First-principles data

* Ca3Lu2Ge5 in Pnma, (010) surface: r2SCAN surface energy 0.86 J/m2